Computed values

formula & symmetry & theory & result \\
\hline
Rh2O3(II)-type diindium trioxide & - & DFT (PBE) & cell volume (20 atoms) 257.1 Å³ \\
Y2S2Te & P-3m1 & r2SCAN meta-GGA & cell volume 133.1 Å³; number of formula units Z 1 \\
AlOF & P21/c & HSE06+D3 & cell volume (12 atoms) 125.3 Å³ \\
ZrSi2GeO8 & P-1 & r2SCAN meta-GGA & cell volume 111.9 Å³; number of atoms in the cell 12 \\
CaFeO2 & P-421m & r2SCAN meta-GGA & cell volume (Z = 2) 99.76 Å³ \\
CsY2TlSe4 & P-6m2 & DFT (PBEsol) & cell volume (Z = 1) 235.6 Å³ \\
RhGe2 & Fm-3m & PET-MAD-S 1.6 (machine-learned potential) & cell volume (Z = 4) 202.4 Å³ \\
ordered Cd0.75Zn0.25Se & R3m & DFT-LDA & cell volume (hexagonal axes, 24 atoms) 612.8 Å³ \\